β-Zr2N2S by AMSET without the carriers' screening of phonons (r2SCAN's bands fitted to HSE06's, with spin-orbit coupling) => hole mobility at 600 K (AMSET) 37 cm²/(V s), maximum p-type power factor at 600 K from AMSET 3.9 μW/(cm K²), Seebeck coefficient calculated with AMSET at 600 K and a hole concentration of 10¹⁹ cm⁻³ 250 μV K⁻¹, ZT_max (p-type, T = 600 K, κph assumed) 0.20, AMSET hole mobility along the second-best axis at 600 K 33 cm²/(V s), polar optical phonon scattering rate of holes in the pure crystal at 600 K 92.9 per ps
wurtsalt ZnZrN2 (P3m1) by AMSET without the carriers' screening of phonons (r2SCAN's bands fitted to HSE06's, with spin-orbit coupling) => hole mobility at 600 K (AMSET) 21 cm²/(V s), maximum p-type power factor at 600 K from AMSET 9.5 μW/(cm K²), Seebeck coefficient calculated with AMSET at 600 K and a hole concentration of 10¹⁹ cm⁻³ 362 μV K⁻¹, ZT_max (p-type, T = 600 K, κph assumed) 0.42, AMSET hole mobility along the second-best axis at 600 K 27 cm²/(V s), polar optical phonon scattering rate of holes in the pure crystal at 600 K 119.8 per ps